Simulation summary

We ran r2SCAN+rVV10 on (Al$_{2}$O$_{3}$)$_{0.709}$(P$_{2}$O$_{5}$)$_{0.109}$(SiO$_{2}$)$_{0.182}$ glass (remark: a learned potential made the glass) and found that its high-frequency dielectric constant ε$_{∞}$ is 2.59 and its static dielectric constant (electronic + ionic) is 6.65.

When 10.6BaO-42.3Bi$_{2}$O$_{3}$-47.1SiO$_{2}$ glass (mol%) is calculated with r2SCAN+rVV10 (remark: a learned potential made the glass), the high-frequency dielectric constant ε$_{∞}$ is 3.97 and the static dielectric constant (electronic + ionic) is 17.9.

When (TiO$_{2}$)$_{0.367}$(PbO)$_{0.311}$(Nb$_{2}$O$_{5}$)$_{0.111}$(SiO$_{2}$)$_{0.211}$ glass is calculated with r2SCAN+rVV10 (remark: a learned potential made the glass; the cells have voids), the high-frequency dielectric constant ε$_{∞}$ is 4.26 and the static dielectric constant (electronic + ionic) is 19.7.

When (Al$_{2}$O$_{3}$)$_{0.739}$(HfO$_{2}$)$_{0.261}$ glass is calculated with r2SCAN+rVV10 (remark: a learned potential made the glass), the high-frequency dielectric constant ε$_{∞}$ is 3.11 and the static dielectric constant (electronic + ionic) is 10.4.

When amorphous In90W10 oxide is calculated with r2SCAN+rVV10 (remark: a learned potential made the glass), the high-frequency dielectric constant ε$_{∞}$ is 4.45 and the static dielectric constant (electronic + ionic) is 17.3.

When In$_{12}$Ge$_{23}$Se$_{65}$ glass is calculated with r2SCAN+rVV10 (remark: a learned potential made the glass), the high-frequency dielectric constant ε$_{∞}$ is 6.52 and the static dielectric constant (electronic + ionic) is 10.8.

When (TiO$_{2}$)$_{0.468}$(Ta$_{2}$O$_{5}$)$_{0.169}$(Y$_{2}$O$_{3}$)$_{0.13}$(ZrO$_{2}$)$_{0.234}$ glass is calculated with r2SCAN+rVV10 (remark: a learned potential made the glass), the high-frequency dielectric constant ε$_{∞}$ is 4.79 and the static dielectric constant (electronic + ionic) is 26.5.

When Si$_{41}$N$_{21}$H$_{38}$ glass (at.%, mass density 2.170 g cm⁻³) is calculated with r2SCAN+rVV10 (remark: a learned potential made the glass), the high-frequency dielectric constant ε$_{∞}$ is 6.13 and the static dielectric constant (electronic + ionic) is 9.09.

We ran r2SCAN+rVV10 on (GeO$_{2}$)$_{0.526}$(ZnO)$_{0.421}$(Al$_{2}$O$_{3}$)$_{0.053}$ glass (remark: a learned potential made the glass) and found that its high-frequency dielectric constant ε$_{∞}$ is 3.40 and its static dielectric constant (electronic + ionic) is 10.7.

When Si$_{0.62}$Al$_{0.38}$O$_{0.525}$N$_{0.857}$ glass is calculated with r2SCAN+rVV10 (remark: a learned potential made the glass), the high-frequency dielectric constant ε$_{∞}$ is 3.55 and the static dielectric constant (electronic + ionic) is 8.22.

When amorphous Ge46S40Te14 is calculated with r2SCAN+rVV10 (remark: a learned potential made the glass), the high-frequency dielectric constant ε$_{∞}$ is 11.2 and the static dielectric constant (electronic + ionic) is 22.5.

We ran r2SCAN+rVV10 on amorphous Al36B25Si22Ge17 oxide (remark: a learned potential made the glass) and found that its high-frequency dielectric constant ε$_{∞}$ is 2.43 and its static dielectric constant (electronic + ionic) is 5.54.

We ran r2SCAN+rVV10 on LaO$_{1.225}$N$_{0.183}$ glass (remark: a learned potential made the glass) and found that its high-frequency dielectric constant ε$_{∞}$ is 4.72 and its static dielectric constant (electronic + ionic) is 29.3.

We ran r2SCAN+rVV10 on (Bi$_{2}$O$_{3}$)$_{0.542}$(Nb$_{2}$O$_{5}$)$_{0.327}$(TiO$_{2}$)$_{0.131}$ glass (remark: a learned potential made the glass) and found that its high-frequency dielectric constant ε$_{∞}$ is 5.11 and its static dielectric constant (electronic + ionic) is 33.4.

When amorphous Si2N2O is calculated with r2SCAN+rVV10 (remark: a learned potential made the glass), the high-frequency dielectric constant ε$_{∞}$ is 3.45 and the static dielectric constant (electronic + ionic) is 7.02.

When (In$_{2}$O$_{3}$)$_{0.555}$(Ga$_{2}$O$_{3}$)$_{0.264}$(SnO$_{2}$)$_{0.182}$ glass is calculated with r2SCAN+rVV10 (remark: a learned potential made the glass), the high-frequency dielectric constant ε$_{∞}$ is 4.20 and the static dielectric constant (electronic + ionic) is 14.3.

We ran r2SCAN+rVV10 on Si$_{0.54}$B$_{0.46}$O$_{1.517}$N$_{0.169}$ glass (remark: a learned potential made the glass) and found that its high-frequency dielectric constant ε$_{∞}$ is 2.22 and its static dielectric constant (electronic + ionic) is 3.82.

When (SnO$_{2}$)$_{0.857}$(Ga$_{2}$O$_{3}$)$_{0.091}$(In$_{2}$O$_{3}$)$_{0.051}$ glass is calculated with r2SCAN+rVV10 (remark: a learned potential made the glass), the high-frequency dielectric constant ε$_{∞}$ is 4.13 and the static dielectric constant (electronic + ionic) is 13.6.

We ran r2SCAN+rVV10 on (In$_{2}$O$_{3}$)$_{0.754}$(ZnO)$_{0.246}$ glass (remark: a learned potential made the glass) and found that its high-frequency dielectric constant ε$_{∞}$ is 4.64 and its static dielectric constant (electronic + ionic) is 17.5.

We ran r2SCAN+rVV10 on amorphous Hf70Al22Zr8 oxide (remark: a learned potential made the glass) and found that its high-frequency dielectric constant ε$_{∞}$ is 4.08 and its static dielectric constant (electronic + ionic) is 16.8.

We ran r2SCAN+rVV10 on amorphous As2S3 (remark: a learned potential made the glass) and found that its high-frequency dielectric constant ε$_{∞}$ is 6.19 and its static dielectric constant (electronic + ionic) is 9.40.

When (SiO$_{2}$)$_{0.508}$(Al$_{2}$O$_{3}$)$_{0.13}$(ZnO)$_{0.237}$(BaO)$_{0.124}$ glass is calculated with r2SCAN+rVV10 (remark: a learned potential made the glass), the high-frequency dielectric constant ε$_{∞}$ is 2.63 and the static dielectric constant (electronic + ionic) is 7.66.

When amorphous B67H24N9 at 1.426 g/cm³ is calculated with r2SCAN+rVV10 (remark: a learned potential made the glass), the high-frequency dielectric constant ε$_{∞}$ is 4.72 and the static dielectric constant (electronic + ionic) is 6.05.

When amorphous Zn28Ga27In23Sn22 oxide is calculated with r2SCAN+rVV10 (remark: a learned potential made the glass), the high-frequency dielectric constant ε$_{∞}$ is 4.12 and the static dielectric constant (electronic + ionic) is 14.2.